Computed values

Formula  Symmetry  System  Method  Result
Cs2MgBr4  I4/mmm  -  hybrid DFT (HSE06)  computed direct gap Eg^dir 5.23 eV
tetragonal silver zinc gallium telluride (AgZn₂GaTe₄)  I-42m, no. 121  free holes  r2SCAN + SOC  thermopower at 300 K for a doping level of 1e+18 cm⁻³ 448 uV/K; thermopower at 300 K for a doping level of 1e+19 cm⁻³ 258 uV/K; thermopower at 300 K for a doping level of 1e+20 cm⁻³ 101 uV/K; thermopower at 300 K for a doping level of 1e+21 cm⁻³ 32 uV/K